Simulation summary

Task: estimate the r2SCAN + spin-orbit coupling result for Ca5Sb3F (space group I4/mcm) (remark: The undoped crystal's own electrons and holes change the coefficient by 10 μV/K or more up to 10¹⁹ per cm³ at 900 K, and the second set's often at heavier doping and lower temperature too. Those values hang on the gap, and on giving electrons and holes the same relaxation time. r2SCAN usually makes a gap too narrow. HSE06 gives these bands a gap of 0.81 eV).
Answer: intrinsic σ/τ along the a axis at 600 K 0.015 ×10¹⁸ per Ω m s, intrinsic σ/τ along the a axis at 900 K 0.21 ×10¹⁸ per Ω m s, intrinsic c-axis conductivity normalised by the relaxation time τ at 600 K 0.0049 ×10¹⁸ per Ω m s and intrinsic c-axis conductivity normalised by the relaxation time τ at 900 K 0.065 ×10¹⁸ per Ω m s

Task: estimate the HSE06 + spin-orbit coupling result for cubic boron arsenide (space group F-43m).
Answer: undoped conductivity σ divided by scattering time τ at 900 K 0.00022 ×10¹⁸ per Ω m s

Task: estimate the HSE06 + spin-orbit coupling result for indium arsenide (InAs).
Answer: undoped conductivity σ divided by scattering time τ at room temperature 0.0022 ×10¹⁸ per Ω m s, undoped conductivity σ divided by scattering time τ at 600 K 0.12 ×10¹⁸ per Ω m s and undoped conductivity σ divided by scattering time τ at 900 K 0.55 ×10¹⁸ per Ω m s

Task: estimate the r2SCAN + spin-orbit coupling result for TlC3H2Se (space group P-1).
Answer: relaxation-time-normalized electrical conductivity of the undoped crystal along its most conductive axis at 900 K 0.0016 ×10¹⁸ per Ω m s, electrical conductivity divided by relaxation time (undoped, second-best conducting axis, 900 K) 0.0015 ×10¹⁸ per Ω m s and lowest principal conductivity over scattering time at 900 K without doping 0.00033 ×10¹⁸ per Ω m s

Q: What does r2SCAN + spin-orbit coupling give for Ca5As4 (space group Cmce) (remark: The undoped crystal's own electrons and holes change the coefficient by 10 μV/K or more up to 10¹⁹ per cm³ at 600 K and up to 10²⁰ at 900 K, and the second set's often at heavier doping and lower temperature too. Those values, of which some even have their sign reversed, hang on the gap, and on giving electrons and holes the same relaxation time. r2SCAN usually makes a gap too narrow. HSE06 gives these bands a gap of 0.80 eV)?
A: The intrinsic c-axis conductivity normalised by the relaxation time τ at room temperature is 0.00091 ×10¹⁸ per Ω m s, the intrinsic c-axis conductivity normalised by the relaxation time τ at 600 K is 0.23 ×10¹⁸ per Ω m s and the intrinsic c-axis conductivity normalised by the relaxation time τ at 900 K is 1.7 ×10¹⁸ per Ω m s.

Task: estimate the HSE06 + spin-orbit coupling result for SnCdAg2Se3S (space group Cm).
Answer: relaxation-time-normalized electrical conductivity of the undoped crystal along its most conductive axis at 600 K 0.0016 ×10¹⁸ per Ω m s, relaxation-time-normalized electrical conductivity of the undoped crystal along its most conductive axis at 900 K 0.041 ×10¹⁸ per Ω m s, electrical conductivity divided by relaxation time (undoped, second-best conducting axis, 600 K) 0.0012 ×10¹⁸ per Ω m s, electrical conductivity divided by relaxation time (undoped, second-best conducting axis, 900 K) 0.035 ×10¹⁸ per Ω m s, lowest principal conductivity over scattering time at 600 K without doping 0.0012 ×10¹⁸ per Ω m s and lowest principal conductivity over scattering time at 900 K without doping 0.034 ×10¹⁸ per Ω m s

Q: What does r2SCAN + spin-orbit coupling give for Sr2ZnSbP (space group Cmc21) (remark: The undoped crystal's own electrons and holes change the coefficient by 10 μV/K or more up to 10¹⁸ per cm³ at 600 K and up to 10¹⁹ at 900 K, and the second set's often at heavier doping and lower temperature too. Those values hang on the gap, and on giving electrons and holes the same relaxation time. r2SCAN usually makes a gap too narrow. HSE06 gives these bands a gap of 0.62 eV)?
A: The intrinsic σ/τ along the a axis at room temperature is 0.0038 ×10¹⁸ per Ω m s, the intrinsic σ/τ along the a axis at 600 K is 0.29 ×10¹⁸ per Ω m s, the intrinsic σ/τ along the a axis at 900 K is 1.5 ×10¹⁸ per Ω m s, the b-axis electrical conductivity per relaxation time σ/τ of the undoped material at room temperature is 0.00073 ×10¹⁸ per Ω m s, the b-axis electrical conductivity per relaxation time σ/τ of the undoped material at 600 K is 0.052 ×10¹⁸ per Ω m s and the b-axis electrical conductivity per relaxation time σ/τ of the undoped material at 900 K is 0.25 ×10¹⁸ per Ω m s.

Q: What does r2SCAN + spin-orbit coupling give for CuAs3O8 (space group C2/m) (remark: The undoped crystal's own electrons and holes change the coefficient by 10 μV/K or more up to 10²⁰ per cm³ at 300 K, up to 10²¹ at 600 K and up to 10²¹ at 900 K, and the second set's often at heavier doping and lower temperature too. Those values, of which some even have their sign reversed, hang on the gap, and on giving electrons and holes the same relaxation time. r2SCAN usually makes a gap too narrow. HSE06 gives these bands a gap of 0.96 eV; The holes are so heavy that they may hop rather than move in bands, which the calculation assumes)?
A: The relaxation-time-normalized electrical conductivity of the undoped crystal along its most conductive axis at room temperature is 1.0 ×10¹⁸ per Ω m s, the relaxation-time-normalized electrical conductivity of the undoped crystal along its most conductive axis at 600 K is 7.0 ×10¹⁸ per Ω m s, the relaxation-time-normalized electrical conductivity of the undoped crystal along its most conductive axis at 900 K is 16 ×10¹⁸ per Ω m s, the electrical conductivity divided by relaxation time (undoped, second-best conducting axis, 300 K) is 0.67 ×10¹⁸ per Ω m s, the electrical conductivity divided by relaxation time (undoped, second-best conducting axis, 600 K) is 4.2 ×10¹⁸ per Ω m s and the electrical conductivity divided by relaxation time (undoped, second-best conducting axis, 900 K) is 8.7 ×10¹⁸ per Ω m s.

Q: What does r2SCAN + spin-orbit coupling give for WSeS (space group P-3m1) (remark: The undoped crystal's own electrons and holes change the coefficient by 10 μV/K or more up to 10¹⁸ per cm³ at 900 K, and the second set's often at heavier doping and lower temperature too. Those values hang on the gap, and on giving electrons and holes the same relaxation time. r2SCAN usually makes a gap too narrow. HSE06 gives these bands a gap of 1.33 eV)?
A: The undoped conductivity σ divided by scattering time τ at 600 K is 0.00078 ×10¹⁸ per Ω m s and the undoped conductivity σ divided by scattering time τ at 900 K is 0.030 ×10¹⁸ per Ω m s.

Task: estimate the r2SCAN + spin-orbit coupling result for zinc aluminum telluride (Zn3Al2Te6) (space group R3).
Answer: intrinsic σ/τ along the a axis at 900 K 0.00012 ×10¹⁸ per Ω m s and intrinsic c-axis conductivity normalised by the relaxation time τ at 900 K 0.00010 ×10¹⁸ per Ω m s

Q: What does r2SCAN + spin-orbit coupling give for Ga4CdSb4Se (space group R3m) (remark: The undoped crystal's own electrons and holes change the coefficient by 10 μV/K or more up to 10¹⁸ per cm³ at 600 K and up to 10¹⁹ at 900 K, and the second set's often at heavier doping and lower temperature too. Those values, of which some even have their sign reversed, hang on the gap, and on giving electrons and holes the same relaxation time. r2SCAN usually makes a gap too narrow. HSE06 gives these bands a gap of 0.60 eV)?
A: The intrinsic σ/τ along the a axis at room temperature is 0.0040 ×10¹⁸ per Ω m s, the intrinsic σ/τ along the a axis at 600 K is 0.13 ×10¹⁸ per Ω m s, the intrinsic σ/τ along the a axis at 900 K is 0.58 ×10¹⁸ per Ω m s, the intrinsic c-axis conductivity normalised by the relaxation time τ at room temperature is 0.0025 ×10¹⁸ per Ω m s, the intrinsic c-axis conductivity normalised by the relaxation time τ at 600 K is 0.074 ×10¹⁸ per Ω m s and the intrinsic c-axis conductivity normalised by the relaxation time τ at 900 K is 0.26 ×10¹⁸ per Ω m s.

Task: estimate the HSE06 + spin-orbit coupling result for ordered CdTe0.5Se0.5 (space group R3m).
Answer: undoped conductivity σ divided by scattering time τ at 600 K 0.0014 ×10¹⁸ per Ω m s and undoped conductivity σ divided by scattering time τ at 900 K 0.032 ×10¹⁸ per Ω m s

Q: What does HSE06 + spin-orbit coupling give for copper scandium zirconium selenide (CuScZrSe4) (space group Imma)?
A: The intrinsic c-axis conductivity normalised by the relaxation time τ at room temperature is 0.0022 ×10¹⁸ per Ω m s, the intrinsic c-axis conductivity normalised by the relaxation time τ at 600 K is 0.12 ×10¹⁸ per Ω m s and the intrinsic c-axis conductivity normalised by the relaxation time τ at 900 K is 0.56 ×10¹⁸ per Ω m s.

Task: estimate the HSE06 + spin-orbit coupling result for La4N2Se2S (space group C2/m).
Answer: relaxation-time-normalized electrical conductivity of the undoped crystal along its most conductive axis at 900 K 0.00049 ×10¹⁸ per Ω m s, electrical conductivity divided by relaxation time (undoped, second-best conducting axis, 900 K) 0.00030 ×10¹⁸ per Ω m s and lowest principal conductivity over scattering time at 900 K without doping 0.00021 ×10¹⁸ per Ω m s

Task: estimate the r2SCAN + spin-orbit coupling result for calcium bismuth arsenide (Ca3BiAs) (space group Pmmn) (remark: The undoped crystal's own electrons and holes change the coefficient by 10 μV/K or more up to 10¹⁹ per cm³ at 900 K, and the second set's often at heavier doping and lower temperature too. Those values, of which some even have their sign reversed, hang on the gap, and on giving electrons and holes the same relaxation time. r2SCAN usually makes a gap too narrow. HSE06 gives these bands a gap of 0.90 eV).
Answer: intrinsic σ/τ along the a axis at 600 K 0.0050 ×10¹⁸ per Ω m s, intrinsic σ/τ along the a axis at 900 K 0.11 ×10¹⁸ per Ω m s, b-axis electrical conductivity per relaxation time σ/τ of the undoped material at 600 K 0.0038 ×10¹⁸ per Ω m s, b-axis electrical conductivity per relaxation time σ/τ of the undoped material at 900 K 0.072 ×10¹⁸ per Ω m s, intrinsic c-axis conductivity normalised by the relaxation time τ at 600 K 0.0039 ×10¹⁸ per Ω m s and intrinsic c-axis conductivity normalised by the relaxation time τ at 900 K 0.097 ×10¹⁸ per Ω m s

Q: What does r2SCAN + spin-orbit coupling give for hexagonal cadmium selenide (remark: The undoped crystal's own electrons and holes change the coefficient by 10 μV/K or more up to 10¹⁸ per cm³ at 900 K, and the second set's often at heavier doping and lower temperature too. Those values hang on the gap, and on giving electrons and holes the same relaxation time. r2SCAN usually makes a gap too narrow. HSE06 gives these bands a gap of 1.45 eV)?
A: The undoped conductivity σ divided by scattering time τ at 600 K is 0.00018 ×10¹⁸ per Ω m s and the undoped conductivity σ divided by scattering time τ at 900 K is 0.0095 ×10¹⁸ per Ω m s.

Task: estimate the r2SCAN + spin-orbit coupling result for lanthanum iridium boride (LaIr4B4) (space group P42/n) (remark: The undoped crystal's own electrons and holes change the coefficient by 10 μV/K or more up to 10²¹ per cm³ at 300 K, up to 10²¹ at 600 K and up to 10²¹ at 900 K, and the second set's often at heavier doping and lower temperature too. Those values, of which some even have their sign reversed, hang on the overlap, and on giving electrons and holes the same relaxation time. r2SCAN can close a real gap. HSE06 gives these bands no gap).
Answer: intrinsic σ/τ along the a axis at room temperature 38 ×10¹⁸ per Ω m s, intrinsic σ/τ along the a axis at 600 K 39 ×10¹⁸ per Ω m s, intrinsic σ/τ along the a axis at 900 K 41 ×10¹⁸ per Ω m s, intrinsic c-axis conductivity normalised by the relaxation time τ at room temperature 200 ×10¹⁸ per Ω m s, intrinsic c-axis conductivity normalised by the relaxation time τ at 600 K 200 ×10¹⁸ per Ω m s and intrinsic c-axis conductivity normalised by the relaxation time τ at 900 K 190 ×10¹⁸ per Ω m s

Q: What does r2SCAN + spin-orbit coupling give for CuInSe2 (space group P-4m2) (remark: The undoped crystal's own electrons and holes change the coefficient by 10 μV/K or more up to 10¹⁹ per cm³ at 300 K, up to 10²⁰ at 600 K and up to 10²⁰ at 900 K, and the second set's often at heavier doping and lower temperature too. Those values, of which some even have their sign reversed, hang on the gap, and on giving electrons and holes the same relaxation time. r2SCAN usually makes a gap too narrow)?
A: The undoped conductivity σ divided by scattering time τ at room temperature is 0.46 ×10¹⁸ per Ω m s, the undoped conductivity σ divided by scattering time τ at 600 K is 1.4 ×10¹⁸ per Ω m s and the undoped conductivity σ divided by scattering time τ at 900 K is 2.8 ×10¹⁸ per Ω m s.

Q: What does HSE06 + spin-orbit coupling give for RhAsS (space group Pca21)?
A: The intrinsic σ/τ along the a axis at 900 K is 0.00020 ×10¹⁸ per Ω m s, the b-axis electrical conductivity per relaxation time σ/τ of the undoped material at 900 K is 0.00022 ×10¹⁸ per Ω m s and the intrinsic c-axis conductivity normalised by the relaxation time τ at 900 K is 0.00023 ×10¹⁸ per Ω m s.

Task: estimate the r2SCAN + spin-orbit coupling result for thallium indium disulfide-III (remark: The undoped crystal's own electrons and holes change the coefficient by 10 μV/K or more up to 10¹⁸ per cm³ at 600 K and up to 10¹⁹ at 900 K, and the second set's often at heavier doping and lower temperature too. Those values hang on the gap, and on giving electrons and holes the same relaxation time. r2SCAN usually makes a gap too narrow. HSE06 gives these bands a gap of 0.82 eV).
Answer: undoped conductivity σ divided by scattering time τ at room temperature 8.6e-05 ×10¹⁸ per Ω m s, undoped conductivity σ divided by scattering time τ at 600 K 0.037 ×10¹⁸ per Ω m s and undoped conductivity σ divided by scattering time τ at 900 K 0.35 ×10¹⁸ per Ω m s

Q: What does r2SCAN + spin-orbit coupling give for MoWSeS3 (space group P3m1) (remark: The undoped crystal's own electrons and holes change the coefficient by 10 μV/K or more up to 10¹⁹ per cm³ at 900 K, and the second set's often at heavier doping and lower temperature too. Those values hang on the gap, and on giving electrons and holes the same relaxation time. r2SCAN usually makes a gap too narrow. HSE06 gives these bands a gap of 1.08 eV)?
A: The intrinsic σ/τ along the a axis at 600 K is 0.0039 ×10¹⁸ per Ω m s, the intrinsic σ/τ along the a axis at 900 K is 0.079 ×10¹⁸ per Ω m s and the intrinsic c-axis conductivity normalised by the relaxation time τ at 600 K is 0.00019 ×10¹⁸ per Ω m s.

Task: estimate the r2SCAN + spin-orbit coupling result for ordered HfSe1.5S1.5 (space group Pm) (remark: The undoped crystal's own electrons and holes change the coefficient by 10 μV/K or more up to 10¹⁸ per cm³ at 600 K and up to 10¹⁹ at 900 K, and the second set's often at heavier doping and lower temperature too. Those values hang on the gap, and on giving electrons and holes the same relaxation time. r2SCAN usually makes a gap too narrow. HSE06 gives these bands a gap of 1.21 eV).
Answer: undoped conductivity σ divided by scattering time τ at 600 K 0.0079 ×10¹⁸ per Ω m s and undoped conductivity σ divided by scattering time τ at 900 K 0.16 ×10¹⁸ per Ω m s

Task: estimate the r2SCAN + spin-orbit coupling result for strontium palladium titanium oxide (Sr4PdTi3O12) (space group P-1) (remark: The undoped crystal's own electrons and holes change the coefficient by 10 μV/K or more up to 10¹⁹ per cm³ at 900 K, and the second set's often at heavier doping and lower temperature too. Those values hang on the gap, and on giving electrons and holes the same relaxation time. r2SCAN usually makes a gap too narrow).
Answer: undoped conductivity σ divided by scattering time τ at 600 K 0.00033 ×10¹⁸ per Ω m s and undoped conductivity σ divided by scattering time τ at 900 K 0.021 ×10¹⁸ per Ω m s

Q: What does HSE06 + spin-orbit coupling give for AgCd2GaSe4 (space group I-42m)?
A: The intrinsic σ/τ along the a axis at 900 K is 0.00094 ×10¹⁸ per Ω m s and the intrinsic c-axis conductivity normalised by the relaxation time τ at 900 K is 0.00098 ×10¹⁸ per Ω m s.

Q: What does r2SCAN + spin-orbit coupling give for strontium calcium bismuth selenide (Sr2Ca2Bi2Se) (space group I4/mmm) (remark: The undoped crystal's own electrons and holes change the coefficient by 10 μV/K or more up to 10¹⁸ per cm³ at 900 K, and the second set's often at heavier doping and lower temperature too. Those values hang on the gap, and on giving electrons and holes the same relaxation time. r2SCAN usually makes a gap too narrow. HSE06 gives these bands a gap of 0.48 eV)?
A: The undoped conductivity σ divided by scattering time τ at room temperature is 9.9e-06 ×10¹⁸ per Ω m s, the undoped conductivity σ divided by scattering time τ at 600 K is 0.0086 ×10¹⁸ per Ω m s and the undoped conductivity σ divided by scattering time τ at 900 K is 0.11 ×10¹⁸ per Ω m s.

Q: What does r2SCAN + spin-orbit coupling give for barium monogermanide (BaGe) (space group Cmcm) (remark: The undoped crystal's own electrons and holes change the coefficient by 10 μV/K or more up to 10²⁰ per cm³ at 300 K, up to 10²¹ at 600 K and up to 10²¹ at 900 K, and the second set's often at heavier doping and lower temperature too. Those values, of which some even have their sign reversed, hang on the overlap, and on giving electrons and holes the same relaxation time. r2SCAN can close a real gap. HSE06 gives these bands no gap)?
A: The intrinsic σ/τ along the a axis at room temperature is 63 ×10¹⁸ per Ω m s, the intrinsic σ/τ along the a axis at 600 K is 64 ×10¹⁸ per Ω m s, the intrinsic σ/τ along the a axis at 900 K is 66 ×10¹⁸ per Ω m s, the b-axis electrical conductivity per relaxation time σ/τ of the undoped material at room temperature is 14 ×10¹⁸ per Ω m s, the b-axis electrical conductivity per relaxation time σ/τ of the undoped material at 600 K is 16 ×10¹⁸ per Ω m s and the b-axis electrical conductivity per relaxation time σ/τ of the undoped material at 900 K is 18 ×10¹⁸ per Ω m s.

Task: estimate the HSE06 + spin-orbit coupling result for Ag2SrSiSe2S2 (space group C2).
Answer: relaxation-time-normalized electrical conductivity of the undoped crystal along its most conductive axis at 900 K 0.0010 ×10¹⁸ per Ω m s, electrical conductivity divided by relaxation time (undoped, second-best conducting axis, 900 K) 0.00075 ×10¹⁸ per Ω m s and lowest principal conductivity over scattering time at 900 K without doping 0.00043 ×10¹⁸ per Ω m s

Task: estimate the r2SCAN + spin-orbit coupling result for strontium trisulfide (SrS3) (space group Aea2).
Answer: intrinsic σ/τ along the a axis at 900 K 0.0021 ×10¹⁸ per Ω m s, b-axis electrical conductivity per relaxation time σ/τ of the undoped material at 900 K 0.0031 ×10¹⁸ per Ω m s and intrinsic c-axis conductivity normalised by the relaxation time τ at 900 K 0.0027 ×10¹⁸ per Ω m s

Task: estimate the HSE06 + spin-orbit coupling result for Sr2BaAsN (space group P4/mmm).
Answer: undoped conductivity σ divided by scattering time τ at room temperature 8.2e-05 ×10¹⁸ per Ω m s, undoped conductivity σ divided by scattering time τ at 600 K 0.029 ×10¹⁸ per Ω m s and undoped conductivity σ divided by scattering time τ at 900 K 0.28 ×10¹⁸ per Ω m s

Q: What does HSE06 + spin-orbit coupling give for C12H2AgBr2N4 (space group P-1)?
A: The lowest principal conductivity over scattering time at room temperature without doping is 6.1e-05 ×10¹⁸ per Ω m s, the lowest principal conductivity over scattering time at 600 K without doping is 0.025 ×10¹⁸ per Ω m s and the lowest principal conductivity over scattering time at 900 K without doping is 0.18 ×10¹⁸ per Ω m s.

Q: What does HSE06 + spin-orbit coupling give for AlSiP (space group R3m)?
A: The undoped conductivity σ divided by scattering time τ at 900 K is 0.00032 ×10¹⁸ per Ω m s.

Task: estimate the HSE06 result for holmium trihydride (HoH3) (space group P-3c1).
Answer: undoped conductivity σ divided by scattering time τ at room temperature 0.025 ×10¹⁸ per Ω m s, undoped conductivity σ divided by scattering time τ at 600 K 0.39 ×10¹⁸ per Ω m s and undoped conductivity σ divided by scattering time τ at 900 K 1.2 ×10¹⁸ per Ω m s